hexagonal GST | r2SCAN+rVV10 | compressive thermal stress along a per unit temperature rise in a fixed cell at 300 K: 1.6 MPa/K | thermal pressure coefficient along the b axis at 300 K: 1.6 MPa/K | thermal pressure coefficient along the c axis at 300 K: 1.4 MPa/K
lanthanum yttrium oxide (Ibca, no. 73) | DFT-r2SCAN | compressive thermal stress along a per unit temperature rise in a fixed cell at 300 K: 2.8 MPa/K | thermal pressure coefficient along the b axis at 300 K: 3.0 MPa/K | thermal pressure coefficient along the c axis at 300 K: 2.7 MPa/K
Si3C (P-4m2, no. 115) | DFT-r2SCAN | compressive thermal stress along a per unit temperature rise in a fixed cell at 300 K: 1.1 MPa/K | thermal pressure coefficient along the b axis at 300 K: 1.1 MPa/K | thermal pressure coefficient along the c axis at 300 K: 1.4 MPa/K
Zr4N (Cmce) | DFT-r2SCAN | compressive thermal stress along a per unit temperature rise in a fixed cell at 300 K: 2.1 MPa/K | thermal pressure coefficient along the b axis at 300 K: 1.4 MPa/K | thermal pressure coefficient along the c axis at 300 K: 1.8 MPa/K
BaCr2O4 (Pmmn) | r2SCAN+U | compressive thermal stress along a per unit temperature rise in a fixed cell at 300 K: 2.1 MPa/K | thermal pressure coefficient along the b axis at 300 K: 2.9 MPa/K | thermal pressure coefficient along the c axis at 300 K: 2.5 MPa/K
ferroelectric lithium niobate (R3c, no. 161) | DFT-r2SCAN | compressive thermal stress along a per unit temperature rise in a fixed cell at 300 K: 4.7 MPa/K | thermal pressure coefficient along the b axis at 300 K: 4.7 MPa/K | thermal pressure coefficient along the c axis at 300 K: 3.7 MPa/K
MgTa2O6 (P42/mnm) | DFT-r2SCAN | compressive thermal stress along a per unit temperature rise in a fixed cell at 300 K: 3.5 MPa/K | thermal pressure coefficient along the b axis at 300 K: 3.5 MPa/K | thermal pressure coefficient along the c axis at 300 K: 5.1 MPa/K